Computed values

At the QSGW with the vertex level, tetragonal SnRb2O2F2 [I4/mmm] shows a QP energy gap at the vertex-corrected QSGW level of 4.56 eV and an E_g^dir (QSGW + vertex) of 5.66 eV.

According to QSGW with the vertex, cubic CaH2 [Fm-3m] has a QP energy gap at the vertex-corrected QSGW level of 2.58 eV and an E_g^dir (QSGW + vertex) of 5.72 eV.